r2SCAN meta-GGA predicts that Ag3SbS4 (space group I-42m, No. 121) has a largest longitudinal e of 0.43 C/m², a largest longitudinal d of 13.3 pC/N, a largest shear d of 28.1 pC/N, a size of hydrostatic d of 0.0 pC/N, a largest longitudinal g of 121 mV m/N and a largest thickness coupling k2 of 2.4 %. r2SCAN meta-GGA gives the silver copper aluminum sulfide AgCuAl2S4 (space group I-42m, No. 121) a largest longitudinal e of 0.13 C/m², a largest longitudinal d of 1.7 pC/N, a largest shear d of 3.5 pC/N, a size of hydrostatic d of 0.0 pC/N, a largest longitudinal g of 25.1 mV m/N and a largest thickness coupling k2 of 0.2 %.